First-principles data

Compound  Symmetry  Functional  Result
AcInO2Se  P2_1/m  HSE06  calculated smallest direct gap 2.68 eV; calculated SOC-corrected band gap 2.50 eV; calculated direct band gap with SOC 2.61 eV
Na3ScSb2S6  C2/m  HSE06  calculated smallest direct gap 2.22 eV; calculated SOC-corrected band gap 1.96 eV; calculated direct band gap with SOC 2.15 eV
KNa2ZnF5  Immm  r²SCAN  calculated smallest direct gap 5.53 eV
SrCa2P2  P-3m1  HSE06  calculated smallest direct gap 2.74 eV